orthorhombic TiAg₅ (space group #65)
functional: r2SCAN meta-GGA
electronic density of states near the Fermi level (within about 0.2 eV): 0.515 states/eV per atom
spin polarization near EF: 18.99 %
largest local magnetic moment (spin contribution): 1.295 Bohr magnetons

trigonal Sn₃Se₄Te₂ (space group #164), lattice parameters set to Pt₃Se₄Te₂ values
functional: DFT-LDA
remark: doubtful: it relaxed to a cell whose proportions differ from the given one's by over 8%
electronic density of states near the Fermi level (within about 0.2 eV): 0.343 states/eV per atom

tetragonal ScZr₃Ga₂ (space group #115)
functional: revTPSS
electronic density of states near the Fermi level (within about 0.2 eV): 0.833 states/eV per atom

hexagonal MgLuZn (space group #189)
functional: vdW-DF-cx
electronic density of states near the Fermi level (within about 0.2 eV): 0.655 states/eV per atom

tetragonal Ti₂FeH₂ (space group #139)
functional: HSE06 hybrid DFT
electronic density of states near the Fermi level (within about 0.2 eV): 0.149 states/eV per atom

orthorhombic Cu₂HgGeSe₂Te₂ (space group #42)
functional: optB86b-vdW
electronic density of states near the Fermi level (within about 0.2 eV): 0.100 states/eV per atom

trigonal SnGeSe₃ (space group #162)
functional: rMS-RPBEl
electronic density of states near the Fermi level (within about 0.2 eV): 0.412 states/eV per atom

orthorhombic TiCuAl₄ (space group #65)
functional: MS1
electronic density of states near the Fermi level (within about 0.2 eV): 0.459 states/eV per atom

tetragonal Sc₅Tl₃ (space group #123)
functional: GGA-PBEsol
electronic density of states near the Fermi level (within about 0.2 eV): 1.203 states/eV per atom

trigonal YbZn₂P₂ (space group #164)
functional: r2SCAN meta-GGA
remark: doubtful: the average over energy may be far from the value at the Fermi level itself, and can even change the other way
electronic density of states near the Fermi level (within about 0.2 eV): 1.392 states/eV per atom

orthorhombic TiWP (space group #59)
functional: HSE06 hybrid DFT
electronic density of states near the Fermi level (within about 0.2 eV): 0.457 states/eV per atom

MnB4 (space group Pnnm)
functional: r2SCAN meta-GGA
electronic density of states near the Fermi level (within about 0.2 eV): 0.106 states/eV per atom
spin polarization near EF: -22.14 %
largest local magnetic moment (spin contribution): 0.698 Bohr magnetons

trigonal SrMgCu₂Zn₂ (space group #164), (11-20) surface plane, 6.4-Å-thick slab
functional: r2SCAN meta-GGA
remark: doubtful
electronic density of states near the Fermi level (within about 0.2 eV): 0.644 states/eV per atom

trigonal Hf₆ScGaN (space group #156)
functional: r2SCAN-L
electronic density of states near the Fermi level (within about 0.2 eV): 0.882 states/eV per atom

rhombohedral Hf₂WAl₃ (space group #166)
functional: rMS-RPBEl
electronic density of states near the Fermi level (within about 0.2 eV): 0.639 states/eV per atom

HfV2In4 (space group I4/mmm)
functional: r2SCAN meta-GGA
electronic density of states near the Fermi level (within about 0.2 eV): 0.472 states/eV per atom

NaCl-type GaTe
functional: PBEsol+SOC
electronic density of states near the Fermi level (within about 0.2 eV): 0.388 states/eV per atom
average electron speed at the Fermi level: 11.68 10⁵ m/s

tetragonal V₂In (space group #139), -3% equibiaxial strain in (001), other strain components zero
functional: r2SCAN meta-GGA
electronic density of states near the Fermi level (within about 0.2 eV): 0.591 states/eV per atom
average electron speed at the Fermi level: 4.020 10⁵ m/s
average of the two in-plane principal stresses (tension taken as positive): -12.62 GPa

tetragonal Sc₂LaNi (space group #99)
functional: DFT-LDA
electronic density of states near the Fermi level (within about 0.2 eV): 1.494 states/eV per atom
average electron speed at the Fermi level: 2.023 10⁵ m/s

monoclinic Sr₄Pt (space group #10), lattice parameters set to Ba₄Pt values
functional: AM05+U
electronic density of states near the Fermi level (within about 0.2 eV): 0.755 states/eV per atom

tetragonal Ba₂Y₂LiAg₃ (space group #107), uniaxially strained by -1.5% along [001], zero transverse strain
functional: HISS
electronic density of states near the Fermi level (within about 0.2 eV): 0.741 states/eV per atom
strain energy per atom: 1.171 meV atom⁻¹
uniaxial tensile stress (negative in compression): -0.935 GPa

tetragonal LaAuZn₂Sn (space group #107), lattice parameters set to SrAuZn₂Sn values
functional: vdW-DF3-opt1
electronic density of states near the Fermi level (within about 0.2 eV): 0.417 states/eV per atom

HfAg3 (space group P4/nmm), (100) surface, 8.0 Å film
functional: HSE06 hybrid DFT
electronic density of states near the Fermi level (within about 0.2 eV): 0.395 states/eV per atom

tetragonal CaTiGa (space group #129)
functional: WC
electronic density of states near the Fermi level (within about 0.2 eV): 0.863 states/eV per atom